Fe2O24P6TeTi3 [P1, No. 1]
functional: r2SCAN+U
volume of the unit cell: 451.4 Å³
number of formula units Z: 1
volume per atom: 12.54 Å³

As3Ga2In [Imm2, No. 44]
functional: PBEsol+D3(BJ)
cell volume: 290.6 Å³
number of formula units Z: 2

Se3Sn4Te [Pm-3m, No. 221]
functional: DFT (PBEsol)
cell volume V: 219.7 Å³
number of formula units Z: 1

Be2HfMnNi2 [Cmmm, No. 65]
functional: DFT (r2SCAN)
unit cell volume: 142.4 Å³
number of formula units Z: 2